DFT results

PdFe (Pm$\bar{3}$m)
functional: PET-OMat-S (machine-learned potential)
remark: not the ground state
unit cell volume: 28.27 Å³
number of atoms in the cell: 2

Au$_3$Sn (I4/mmm)
functional: r2SCAN
unit cell volume (Z = 2): 152.1 Å³

Sr$_6$Rh$_5$O$_{15}$ (R32)
functional: r2SCAN
unit cell volume (hexagonal axes): 1057 Å³
number of atoms in the cell: 78

PrIrGe (P4/nmm)
functional: r2SCAN
unit cell volume: 128.8 Å³
number of formula units Z: 2

TiOBr (Pmmn)
functional: rVV10
unit cell volume (Z = 2): 109.7 Å³
volume per atom: 18.28 Å³

Si$_4$CGe$_3$ (Amm2)
functional: PBEsol
unit cell volume: 293.3 Å³
number of formula units Z: 2

MoMnTe$_4$ (P$\bar{3}$m1)
functional: rev-vdW-DF2
unit cell volume: 152.5 Å³
number of formula units Z: 1

IrPtNi$_4$Al$_6$ (I4mm)
functional: r2SCAN
unit cell volume: 301.4 Å³
number of formula units Z: 2
volume per atom: 12.56 Å³

zinc-blende InSb (F$\bar{4}$3m)
functional: PBE
unit cell volume: 288.7 Å³
number of formula units Z: 4

Mg$_2$Co$_2$Ga$_3$ (C2/m)
functional: r2SCAN
unit cell volume (Z = 2): 211.9 Å³
volume per atom: 15.14 Å³

TiHfS$_4$ (P3m1)
functional: PET-OMAD-S+D3(BJ) (machine-learned potential)
unit cell volume: 113.4 Å³
number of formula units Z: 1

La$_4$Cu$_6$MnS$_{10}$ (P$\bar{1}$)
functional: HSE06+D3
remark: D3 may have made this false
unit cell volume: 391.4 Å³
number of atoms in the cell: 21

2H-GaSb
functional: PBE
unit cell volume: 119.7 Å³
number of atoms in the cell: 4

HfPd2O6 (P-31m)
functional: mBEEF
unit cell volume (Z = 1): 99.61 Å³
volume per atom: 11.07 Å³

In (Fm-3m)
functional: r2SCAN
unit cell volume (4 atoms): 105.4 Å³

NbVC (P3m1)
functional: PET-OMat-S (machine-learned potential)
unit cell volume (3 atoms): 37.88 Å³

Ga2AsP (P3m1)
functional: GFN1-xTB (tight binding)
unit cell volume: 278.4 Å³
number of formula units Z: 3

IrBeAl (Fdd2)
functional: r2SCAN
unit cell volume (24 atoms): 288.0 Å³
volume per atom: 12.00 Å³

YInTe$_2$ (Amm2)
functional: HSE06
unit cell volume (Z = 2): 229.3 Å³

Zn$_3$S$_2$Se (Cc)
functional: Stillinger-Weber (force field)
unit cell volume (Z = 4): 504.6 Å³
volume per atom: 21.02 Å³

CuGa$_2$AsTe$_2$ (I$\bar{4}$m2)
functional: vdW-DF2
unit cell volume (Z = 2): 353.9 Å³
volume per atom: 29.49 Å³

TaTiC$_2$ (R$\bar{3}$m)
functional: PBE
unit cell volume (hexagonal axes): 128.8 Å³
number of atoms in the cell: 12
volume per atom: 10.73 Å³

LaYIn2O6 (P4/mmm)
functional: r2SCAN
unit cell volume: 139.3 Å³
number of formula units Z: 1
volume per atom: 13.93 Å³

CuPt-ordered InAlP2 (R3m)
functional: LDA
unit cell volume (hexagonal axes): 271.0 Å³
number of formula units Z: 3